Task: estimate the GFN1-xTB (tight binding) result for 27R-CSi (+2% [1-100] uniaxial strain).
Answer: harmonic average of the effective mass of holes over crystal directions 0.863 mₑ
Experiment gives CSi (6H, P63mc) a hole mass of 1 m_e (p-type, Hall measurements).

Q: What does GLLB-SC give for calcium zinc nitride (Ca2ZnN2) (I4/mmm) ((001) in-plane biaxial strain of +1.6%)?
A: The harmonic average of the effective mass of holes over crystal directions is 0.794 mₑ.